Computed values

compound & space group & functional & remark & result \\
\hline
rhombohedral AlBGeO₆Sr & #148 & r²SCAN & - & unit cell volume (hexagonal axes, Z = 6) 686.4 Å³; volume per atom 11.44 Å³ \\
tetragonal AcGe₂Ru₂ & #129 & r²SCAN & - & unit-cell volume (Z = 2) 194.6 Å³; volume per atom 19.46 Å³ \\
tetragonal CoIn₂ & #140 & r²SCAN & doubtful & conventional cell volume (12 atoms) 230.3 Å³ \\
triclinic BInSe₅Sn & #2 & r²SCAN+rVV10 & - & volume of the conventional unit cell 800.6 Å³; number of atoms in the cell 32; volume per atom 25.02 Å³ \\
Pt4Ga3Ge4 & P63/mmc & r²SCAN & - & unit cell volume 388.3 Å³; number of atoms in the cell 22; volume per atom 17.65 Å³ \\
orthorhombic HfRhSi & #62 & GGA-PBE & - & unit cell volume 190.6 Å³; number of atoms in the cell 12 \\
Be2Cd2SeTe3 & Fmm2 & PET-OMAD-S (machine-learned potential) & - & volume of the unit cell 837.5 Å³; number of atoms in the cell 32 \\
orthorhombic In₃P₂Sb & #44 & GGA-PBEsol & - & unit cell volume 337.9 Å³; number of formula units Z 2 \\
hexagonal LiS & #194 & BEEF-vdW & - & unit cell volume (8 atoms) 132.1 Å³; volume per atom 16.51 Å³ \\
cubic MoTi₃ & #225 & r²SCAN & doubtful & cell volume 265.0 Å³; number of atoms in the cell 16 \\
TiTaNi2Al4 & Pmm2 & GGA-PBEsol & - & cell volume 113.7 Å³; number of formula units Z 1; volume per atom 14.21 Å³ \\
La4PSeS2 & I-4m2 & HSE12s & - & volume of the unit cell (16 atoms) 424.4 Å³; volume per atom 26.52 Å³ \\
cubic CuInPd₂ & #225 & r²SCAN & - & conventional cell volume (Z = 4) 245.4 Å³ \\
monoclinic AsCoO₄ & #12 & PET-OMAD-S+D3(BJ) (machine-learned potential) & - & unit cell volume (12 atoms) 125.3 Å³ \\
triclinic Co₃NiPd₂Pt₆ & #2 & r²SCAN & - & unit cell volume (Z = 1) 169.5 Å³ \\
cubic NbSi & #225 & MACE-MPA-0 (machine-learned potential) & - & volume of the unit cell (Z = 4) 132.6 Å³ \\